Compound	Symmetry	System	Functional	Remark	Result	experimental value
TaIr2Pd	P4/mmm	-	r2SCAN	-	calculated energy band gap 0.00 eV	-
monoclinic K2Fe(CO3)(PO4)	P21/m, no. 11	-	r2SCAN+U	-	average Bader volume per K atom 18.8 Å³; average Bader volume per Fe atom 8.1 Å³; average Bader volume per C atom 3.4 Å³; average Bader volume per P atom 2.9 Å³; average Bader volume per O atom 16.2 Å³	-
β-Ge3N4	P63/m	S on N's site, site 6h at 0.33 0.3 0.25	r2SCAN with HSE06 band edges	further charges may be stable	charge-state transition level (0/+) referenced to the VBM 3.32 eV	-
BaGdTe2	P63/mmc	-	r2SCAN	the magnetic order is undecided	net magnetic moment μ 0.00 μB per atom	-
trigonal Pd2InGa2	P-3m1, no. 164	-	r2SCAN	-	worst-axis ρ0λ 17.2 ×10⁻¹⁶ Ω m²	-
cubic Ba2LuPO6	Fm-3m, no. 225	(001) biaxial strain, ε = +0.8%	HSE06	without LO-TO splitting	ω_max(Γ) 770 cm⁻¹	-
monoclinic Na3CeNp2Se6	C2/m, no. 12	-	HSE06	-	calculated smallest valence-to-conduction band separation at the same k-point 1.84 eV	-
Cu2MgSnTe4	I-4	Cu vacancy, site 2c at 0 0.5 0.25, in the growth that favours it most	r2SCAN+rVV10 with HSE06 band edges	-	formation energy with the Fermi level at midgap 0.32 eV	-
monoclinic CaWAs3	C2/m, no. 12	-	r2SCAN	-	density of states within about 0.2 eV of the Fermi energy 0.383 states/eV per atom	-
triclinic ZnMoO4	-	holes	HSE06 with spin–orbit coupling	The holes are so heavy that they may hop rather than move in bands, which the calculation assumes	Seebeck coefficient (1e+18 cm⁻³ doping, 300 K) 733 μV K⁻¹; Seebeck coefficient (1e+19 cm⁻³ doping, 300 K) 535 μV K⁻¹; Seebeck coefficient (1e+20 cm⁻³ doping, 300 K) 336 μV K⁻¹; Seebeck coefficient (1e+21 cm⁻³ doping, 300 K) 137 μV K⁻¹	-
triclinic C14H9Cl2NO5	P-1, no. 2	-	r2SCAN+rVV10	-	mean net atomic charge of C from Bader analysis 0.27 e; mean net atomic charge of H from Bader analysis 0.10 e; mean net atomic charge of O from Bader analysis -0.91 e; mean net atomic charge of N from Bader analysis 0.34 e; mean net atomic charge of Cl from Bader analysis -0.23 e	-
TeO3	R-3c	-	AFQMC on cohesion (against r2SCAN+rVV10)	-	ΔE_coh (AFQMC − DFT) -0.23 eV/atom	-
hexagonal BaFe4O7	P63/m, no. 176	-	r2SCAN	-	critical temperature for antiferromagnetic order 979 K; mean-field ordering temperature 1360 K; TCW -1280 K; magnon bandwidth 178 meV; maximum magnon velocity 41 km s⁻¹	BaFe4O7 (phase not stated): Néel temperature 945 K (Mossbauer spectroscopy)
rhombohedral MgCu6Al8	R-3, no. 148	-	r2SCAN	-	Cu 3d PDOS per atom integrated over occupied states 9.7; Cu 3d-band center vs. EF (occupied states) -4.63 eV; Al 3p PDOS per atom integrated over occupied states 2.5; Al 3p-band center vs. EF (occupied states) -4.19 eV	-
triclinic Zn2Si2P2SbAs	P1, no. 1	-	r2SCAN	-	electron effective mass m* 0.26 m_e	-
YCo3C	Pm-3m	-	r2SCAN	-	magnetisation μ0M 0.69 T; Fermi-level spin polarization 23 %	-
trigonal SiTe2(01-11)/cubic GeTe(100) stack	-	-	r2SCAN+rVV10	-	minimum atom–atom distance between film and substrate 2.66 Å; interfacial dipole 0.02 eV	-
tetragonal VNbWC3	I4mm, no. 107	-	r2SCAN	-	lowest ω_opt(Γ) (< 0 if imaginary) 132.8 cm⁻¹	-
tetragonal Mg2Co5ZnB2	P4/mbm, no. 127	-	r2SCAN	-	net magnetic moment μ 0.11 μB per atom	-
orthorhombic Ti4SiN2	Cmcm, no. 63	-	r2SCAN	-	(1/ρ)(dρ/dT) at 300 K 0.43 % per K; ρ(77 K) 3.7 μΩ cm; 300 K resistivity of a 8 nm line along the most conductive of the three axes 37 μΩ cm; current-weighted MFP at 300 K 3.8 nm; Drude lifetime τD at T = 300 K 11 fs; Wiedemann–Franz electronic thermal conductivity at 300 K 15 W/mK	-
amorphous HfAl2O5	-	interstitial N, mean over sites	HSE06	this method failed its lab check; a learned potential made the glass	charge-state transition level (3−/2−) referenced to the VBM 2.86 eV; charge-state transition level (3−/2−) under the CBM 2.87 eV; charge-state transition level (−/+) referenced to the VBM 2.17 eV; charge-state transition level (−/+) under the CBM 3.56 eV; charge-state transition level (3−/−) referenced to the VBM 3.23 eV; charge-state transition level (3−/−) under the CBM 2.50 eV	-
hexagonal K3Sr3AlP4	P63mc, no. 186	-	HSE06	-	calculated smallest valence-to-conduction band separation at the same k-point 1.81 eV; calculated Eg (with SOC) 1.80 eV	-
monoclinic Rb2Tl2Te2S	C2/m, no. 12	-	r2SCAN+rVV10	-	D(EF) 0.061 per eV per atom	-
monoclinic SiAs	C2/m	electrons	HSE06 with spin–orbit coupling	-	Seebeck coefficient (1e+18 cm⁻³ doping, 900 K) -703 μV K⁻¹; Seebeck coefficient (1e+19 cm⁻³ doping, 900 K) -506 μV K⁻¹; Seebeck coefficient (1e+20 cm⁻³ doping, 900 K) -313 μV K⁻¹; Seebeck coefficient (1e+21 cm⁻³ doping, 900 K) -143 μV K⁻¹	-
triclinic AgMoF6	P-1, no. 2	(1-11) surface plane, terminated by F over 2 F	r2SCAN+U	-	E_surf 0.10 J m⁻²	-
orthorhombic ScInZr2B4	Cmmm, no. 65	-	HISS	-	calculated energy band gap 0.00 eV	-
Sc2MgAg6	C2/m	-	r2SCAN	-	spectral reflectance R(λ) at 450 nm 48 %; spectral reflectance R(λ) at 550 nm 50 %; spectral reflectance R(λ) at 633 nm 53 %; spectral reflectance R(λ) at 650 nm 53 %	-
rhombohedral HgGa2Se2	R-3m, no. 166	-	r2SCAN+rVV10	-	calculated derivative of the smallest direct gap with respect to ln V 1.30 eV; bulk modulus of elasticity 23.1 GPa	-
monoclinic Mg8Au2Ga	C2/m, no. 12	-	r2SCAN	-	Au 5d projected DOS at the Fermi level (states/eV per Au atom) 0.032; Ga 4s projected DOS at the Fermi level (states/eV per Ga atom) 0.043; Ga 4p projected DOS at the Fermi level (states/eV per Ga atom) 0.54	-
triclinic C9H4OF4	P1, no. 1	-	r2SCAN+rVV10 shifted to the HSE06 gap	-	refractive index for 589 nm light polarised at an angle of 33° to the a-axis 1.47; index of refraction at 589 nm along a principal axis tilted 28° from b 1.78; principal refractive index at 589 nm (axis inclined 34° to c) 2.15	-
triclinic C6H4CuN5	P-1, no. 2	-	r2SCAN+rVV10	-	shear modulus 11.6 GPa; elastic modulus (E) 30.0 GPa; Poisson's coefficient ν 0.29; D_calc 2.19 g/cm³; bulk modulus of elasticity 18.0 GPa; universal anisotropy index (5G_V/GR + KV/KR − 6) 7.2	-
tetragonal MgTe	P42/mnm, no. 136	(100) surface plane, thickness t = 15.5 Å	HSE06	-	surface EA 3.34 eV	-